Calculations on orthorhombic Zr₂Se₃S in Pmn2₁ (at a temperature of 600 K) with r2SCAN+rVV10 yield a median free path (heat carriers) of 22 nm, a median speed (heat carriers) of 2.6 km/s and a median lifetime (heat carriers) of 11 ps.
Calculations on monoclinic ZrTiS₄ in C2/m with HSE06+D3(BJ) yield a formation energy of -1.70 eV per atom.